| Formula | Space group | System | Method | Remark | Result |
|---|---|---|---|---|---|
| Ti₃NiZnMgO₉ | P3, trigonal | - | r2SCAN+U and HSE06 | signs depend on the cell's orientation | piezo coefficient d11 -0.8 pC/N; piezo coefficient d14 -0.6 pC/N; piezo coefficient d15 -1.5 pC/N; piezo coefficient d22 0.1 pC/N; piezo coefficient d31 -0.3 pC/N; piezo coefficient d33 0.4 pC/N |
| VCa₄O₅ | R3̄m, rhombohedral | - | r2SCAN | - | bulk elastic modulus 130 GPa |
| BaAg2Te2 | Pnma | (001) surface, ending in BaTe over Ag | r2SCAN+rVV10 | - | surface energy per unit area 0.67 J/m² |
| Al₃PtLa₃Ge₂ | P6̄2m, hexagonal | - | r2SCAN | - | reflectivity at 450 nm 51 %; reflectivity at 550 nm 54 %; reflectivity at 633 nm 52 %; reflectivity at 650 nm 52 % |